Computed values

C3V4Zn2 [No. 164] by r2SCAN meta-GGA → cell volume 98.19 Å³, number of formula units Z 1
NiP3Si4 [No. 25] by r2SCAN meta-GGA → unit-cell volume 143.3 Å³, number of formula units Z 1
CuGaOS [No. 156] by DFT (PBEsol) → conventional cell volume 59.37 Å³, number of atoms in the cell 4, volume per atom 14.84 Å³
Mg3ZnGe8 [R-3m] by HISS → cell volume (hexagonal axes) 738.3 Å³, number of atoms in the cell 36
AlInN5Sc3 [No. 160] by PET-OMat-S (machine-learned potential) → conventional cell volume (hexagonal axes) 336.4 Å³, number of atoms in the cell 30
Ca16Ge15O48Si [No. 2] by r²SCANh → unit cell volume (80 atoms) 814.4 Å³
Au3BiTe4 [No. 12] by r2SCAN meta-GGA → volume of the conventional unit cell (Z = 2) 443.0 Å³
Ir3P4Pt2Ru3 [No. 215] by r2SCAN meta-GGA → conventional cell volume (Z = 1) 171.5 Å³, volume per atom 14.29 Å³
Sn(SO4)2 (tin(IV) sulfate) [No. 7] by HSE06 hybrid DFT → volume of the unit cell (Z = 2) 299.9 Å³
LiSiBO4 [I-4] by HSE06 hybrid DFT → unit-cell volume (14 atoms) 131.7 Å³
TiTa2Sb [Ama2] by PET-OMat-S (machine-learned potential) → cell volume 295.4 Å³, number of atoms in the cell 16
MoH2F8 [P1] by r2SCAN meta-GGA → volume of the conventional unit cell (Z = 2) 300.3 Å³